Computed values

Within r²SCAN, Nb₅NiRu₆ (space group No. 71) is found to have a closest Nb–Ru contact distance of 2.57 Å and a closest Ni–Ru contact distance of 2.77 Å.

Within r²SCAN+rVV10, C₁₀H₁₄N₈NiO₂ (space group No. 12) is found to have a closest C–H contact distance of 1.09 Å, a closest C–N contact distance of 1.17 Å, a closest C–O contact distance of 1.25 Å and a closest Ni–N contact distance of 2.04 Å.

Sc₂AlN₃ (space group No. 139) was studied in GAM, where its V/N equals 10.8 Å3/atom.

Within r²SCAN+rVV10, CsRbNbCl₆ (space group No. 163) is found to have a DOS effective mass md* of the conduction band of 7.1 mₑ, a conduction-band effective DOS at 300 K of 4.8e+20 cm⁻³, an energy of the next same-spin conduction band above the lowest conduction band of 0.00 eV, an energy separation to the opposite-spin conduction band minimum of 0.43 eV, an effective mass (holes) of 7.5 mₑ and a hole density-of-states effective mass of 3.8 mₑ.